Computed values

DFT (PBEsol) predicts that Hf2Pd in I4/mmm (-0.5% biaxial strain in the (001) plane) has an intrinsic resistivity at 300 K of 15.9 μΩ cm. DFT (PBEsol) gives LaPt₅ in P6/mmm an intrinsic resistivity at 300 K of 21.7 μΩ cm.